1. Cd4Hg2Se4TeS (Cm): PET-MAD-S 1.6 (machine-learned potential) unit cell volume (24 atoms) 707.9 Å³, volume per atom 29.50 Å³
2. ZrSi3O8 (#5): PBE unit cell volume (24 atoms) 401.7 Å³
3. lanthanum iron germanide (LaFeGe3) (#107): PBEsol volume of the conventional unit cell 183.5 Å³, number of formula units Z 2, volume per atom 18.35 Å³
4. nickel tin nitride (Ni3SnN) (#221): vdW-DF3-opt2 unit-cell volume 58.31 Å³, number of formula units Z 1
5. indium gallium sulfide (InGaS2) (#160): LDA conventional cell volume (hexagonal axes) 271.0 Å³, number of atoms in the cell 12
6. intermetallic Ti4CoHg3 (#123): HSE12 conventional cell volume 139.6 Å³, number of atoms in the cell 8, volume per atom 17.45 Å³
7. B4P3As (#156): PBEsol volume of the unit cell 96.45 Å³, number of formula units Z 1
8. intermetallic LaMg5Rh6 (#65): r2SCAN volume of the unit cell 383.0 Å³, number of formula units Z 2, volume per atom 15.96 Å³
9. Cs3KHBr5 (P-62m): r²SCAN+rVV10 unit-cell volume 688.6 Å³, number of formula units Z 2
10. NiGaAs (P4/nmm): GAM unit cell volume (6 atoms) 94.21 Å³
11. K2SrB3CN2 (C2): r²SCAN+rVV10 unit cell volume (Z = 2) 445.9 Å³
12. Ta (Im-3m): PBEsol cell volume (2 atoms) 35.31 Å³, volume per atom 17.66 Å³
13. Mg3Cd3Se2Te4 (#8): PET-OMat-S (machine-learned potential) cell volume (Z = 2) 786.7 Å³
14. Rb6TeSe5 (P31m): r2SCAN unit cell volume (Z = 1) 490.7 Å³
15. MgNi5P2 (Immm): r2SCAN unit-cell volume (16 atoms) 193.4 Å³
16. intermetallic Mg3HfPt12 (#123): r2SCAN cell volume V 246.1 Å³, number of formula units Z 1, volume per atom 15.38 Å³
17. Cu3Au-type ScPt3: HSE06 unit cell volume 62.56 Å³, number of formula units Z 1
18. Bi2Sb2SeTe5 (#160): MACE-MPA-0+D3(BJ) (machine-learned potential) cell volume (hexagonal axes) 955.0 Å³, number of formula units Z 3
19. Li2MgHfZrN4 (#11): r2SCAN cell volume V 190.4 Å³, number of atoms in the cell 18
20. Mg2Zn3S4Se (#44): PBEsol volume of the conventional unit cell 422.7 Å³, number of formula units Z 2
21. iron silicide (Fe4Si) (#87): r2SCAN conventional cell volume (10 atoms) 116.1 Å³, volume per atom 11.61 Å³
22. BaLaTi2C5 (P4/mmm): PBEsol volume of the unit cell 137.6 Å³, number of formula units Z 1, volume per atom 15.29 Å³
23. γ-InSe: PBE+D3(BJ) volume of the unit cell (hexagonal axes, 12 atoms) 351.9 Å³
24. In3P2As (#119): PET-OMat-S (machine-learned potential) cell volume 329.8 Å³, number of atoms in the cell 12
25. In4AlP3As2 (#44): r2SCAN unit cell volume 511.0 Å³, number of atoms in the cell 20
26. intermetallic NbMo2Pt (#131): PET-MAD-S 1.6 (machine-learned potential) unit cell volume 128.7 Å³, number of formula units Z 2
27. CdHgSSe (#156): PBE unit cell volume 113.7 Å³, number of formula units Z 1, volume per atom 28.42 Å³
28. KAg23Ni7AuF48 (P-1): r²SCAN+U unit cell volume (80 atoms) 1095 Å³
29. intermetallic ScRhGa3 (#221): r2SCAN cell volume (Z = 3) 240.8 Å³, volume per atom 16.05 Å³
30. zirconium niobium carbide (ZrNb2C2) (#164): r2SCAN unit cell volume 69.15 Å³, number of atoms in the cell 5, volume per atom 13.83 Å³
31. strontium lanthanum palladium arsenide (SrLaPd2As2) (#44): r2SCAN unit-cell volume (24 atoms) 551.1 Å³, volume per atom 22.96 Å³
32. MgSc2GeN4 (#121): PBEsol unit-cell volume (Z = 2) 209.6 Å³